| Crystal | Symmetry | System | Functional | Result |
|---|---|---|---|---|
| orthorhombic V₅Pd | Cmmm, orthorhombic | 1.5 GPa | PBEsol | lowest q = 0 optical phonon frequency ν_opt (minus sign if imaginary) 142.7 1/cm |
| tetragonal CsZnTlF₄ | I4mm, tetragonal | +2% axial strain in the [001] direction | r2SCAN | lowest q = 0 optical phonon frequency ν_opt (minus sign if imaginary) 35.17 1/cm; average high-frequency dielectric constant 2.753; polarization-averaged long-wavelength refractive index 1.659; Δn (n_e − n_o) -0.045 |
| rhombohedral GeSb₂Se₂Te₂ | R-3m, rhombohedral | (10-10)-plane biaxial strain: +2%, cell clamped out of plane | PET-OMat-S (machine-learned potential) | lowest q = 0 optical phonon frequency ν_opt (minus sign if imaginary) -50.93 1/cm |
| ScAgCuSi | F-43m | - | PBEsol | lowest q = 0 optical phonon frequency ν_opt (minus sign if imaginary) 111.7 1/cm |
| beta-ZrSi | - | +2.4% axial strain in the [010] direction | AM05 | lowest q = 0 optical phonon frequency ν_opt (minus sign if imaginary) 158.7 1/cm |
| tetragonal LaRuIrB₂ | I-4m2, tetragonal | - | HSE06 | lowest q = 0 optical phonon frequency ν_opt (minus sign if imaginary) 89.79 1/cm |
| cubic MgYPd₄ | F-43m, cubic | - | HSEsol | lowest q = 0 optical phonon frequency ν_opt (minus sign if imaginary) -41.21 1/cm |
| tetragonal AlB₄N₅ | I-4m2, tetragonal | - | PBEsol | lowest q = 0 optical phonon frequency ν_opt (minus sign if imaginary) 243.5 1/cm; average high-frequency dielectric constant 4.791; polarization-averaged long-wavelength refractive index 2.189; Δn (n_e − n_o) 0.006 |
| orthorhombic SrRhNi | Imma, orthorhombic | - | SevenNet-0 (machine-learned potential) | lowest q = 0 optical phonon frequency ν_opt (minus sign if imaginary) 63.85 1/cm |
| monoclinic LuWO₄ | P2/c, monoclinic | 5 GPa | r2SCAN | lowest q = 0 optical phonon frequency ν_opt (minus sign if imaginary) 93.87 1/cm |
| Rb2Li2TeSe | Imma | +1% uniaxial strain along [001] | PBEsol | lowest q = 0 optical phonon frequency ν_opt (minus sign if imaginary) 55.53 1/cm; average high-frequency dielectric constant 4.410; polarization-averaged long-wavelength refractive index 2.100 |
| ZrTaSi | I4/mmm | +1.5% shear strain between [001] and [100] | HSE06 | lowest q = 0 optical phonon frequency ν_opt (minus sign if imaginary) 138.1 1/cm |
| tetragonal Mg₂AgGaSe₄ | I-42m, tetragonal | - | r2SCAN | lowest q = 0 optical phonon frequency ν_opt (minus sign if imaginary) 46.95 1/cm; average high-frequency dielectric constant 5.526; polarization-averaged long-wavelength refractive index 2.351; Δn (n_e − n_o) -0.060 |
| Ti4NiCu3 | P4mm | - | r2SCAN | lowest q = 0 optical phonon frequency ν_opt (minus sign if imaginary) 54.50 1/cm |
| tetragonal CaCo₂Si₂ | I4/mmm, tetragonal | - | HSE06 | lowest q = 0 optical phonon frequency ν_opt (minus sign if imaginary) 217.4 1/cm |
| monoclinic PbSnSSe | P2/m, monoclinic | -1.5% axial strain in the [100] direction | GAM | lowest q = 0 optical phonon frequency ν_opt (minus sign if imaginary) -102.3 1/cm |